LaTaN3 (C2/m) / HSE / calculated min. direct gap: 2.75 eV / calculated band-gap energy (incl. SOC): 2.54 eV / calculated minimum direct band gap with spin-orbit coupling: 2.74 eV
cubic WNb (Fd-3m), (111) surface plane, 18.5 Å film / GGA-PBEsol / γ_surf: 3.22 J/m^2
CuAgSiSe3 (P21) / B3LYP / volume: 24.3 A^3/atom
monoclinic ZnCu11 (P2/m) / r²SCAN / ε_2 at 3 eV excluding the intraband (Drude) term: 6.5 / ε_2 at 5 eV excluding the intraband (Drude) term: 7.2
Ca3SbN (Pm-3m), (110) surface / r²SCAN (remark: may be polar) / γ_surf: 1.69 J/m^2
Mg6S5Se (R3m) / GGA-PBEsol / m_e*: 0.24 m_0
tetragonal In3Te (P4/mmm) / r2SCAN+rVV10 / 5s-projected local density of states at the Fermi level per eV per indium atom: 0.088 / 5p-projected local density of states at the Fermi level per eV per indium atom: 0.22 / 5s-projected local density of states at the Fermi level per eV per tellurium atom: 0.017 / 5p-projected local density of states at the Fermi level per eV per tellurium atom: 0.22
orthorhombic Au6Ag5Ge (Immm) / r²SCAN / bulk modulus: 122 GPa
tetragonal SnMgLi2Se4 (I-4) / SevenNet-l3i5 (machine-learned potential) (remark: without LO-TO splitting) / highest optical phonon frequency at Γ: 320 1/cm
triclinic C7H14MnO12 (P-1) / r2SCAN+U+rVV10 / largest local spin moment inside an integration sphere: 4.23 μ_B
orthorhombic BiCoS (Pmn21) / LDA / bulk modulus: 122 GPa
hexagonal Hf4PN3 (P63/mmc) / a learned potential, on a structure that the potential relaxed and DFT didn't / V_MLIP (MLIP-relaxed geometry, not DFT-relaxed): 12.95 A^3/atom / MLIP formation energy (MLIP-relaxed structure, no DFT relaxation): -1.697 eV per atom / ΔE_MLIP vs. competing phases (MLIP-relaxed, not DFT-relaxed): 92 meV per atom